First-principles data

Calculations on the Sr-Ni-In compound SrNiIn₃ [I4mm, tetragonal] with DFT-r2SCAN yield a modulus of rigidity (G) of 23.5 GPa, a Young's modulus (Y) of 62.1 GPa, a Poisson's ratio σ of 0.32, a D_calc of 6.69 g cm⁻³, a hydrostatic bulk modulus of 57.1 GPa and a universal anisotropy factor AU of 0.70.